DFT results

At the r2SCAN+rVV10 with HSE06 band edges level, Se substituting for I in I₃RhTe₆ (R3̄c) (remark: further charges may be stable) shows an E(0/-1) - E_VBM of 0.40 eV and an E_CBM - E(0/-1) of 1.03 eV.

According to DFT (PBEsol), the lithium cobalt oxide Li₄Co₇O₁₆ (P2₁) (remark: doubtful: two programs disagree under PBEsol) has a magnetic moment of 0.33 μ_B/atom.

According to r2SCAN meta-GGA, 1T-LiS₂Ti has a reflectance (λ = 450 nm) of 29 %, a reflectance (λ = 550 nm) of 25 %, a reflectance (λ = 633 nm) of 18 % and a reflectance (λ = 650 nm) of 17 %.

According to r2SCAN on a learned potential's paths, migration of the Cu vacancy in delafossite CuLaO₂ (ion charge: 1, path: the easiest) has a barrier height for migration of 1.55 eV.

According to r2SCAN meta-GGA, GaO₆RuSb (P4₂nm) (at T = 600 K) has an a-axis phonon thermal conductivity κph of 12 W/(m·K), a κph ∥ b of 12 W/(m·K) and a lattice thermal conductivity along the c axis of 15 W/(m·K).

At the r2SCAN+U level, Cs₄FeO₅Rb₂Zn (Cm) shows a maximum spin moment within an atomic sphere of 3.23 μ_B.

At the SOGGA level, Se substituting for S in CsCuS (Cmcm) (1 in 12) shows a theoretical largest energy gap near the Fermi level of 1.591 eV and a theoretical energy of the lowest unoccupied state relative to the highest occupied state of 1.591 eV.

At the r2SCAN+D3(BJ) level, As₄Te₃ (R3̄m) shows a heat of formation of 0.04 eV per atom.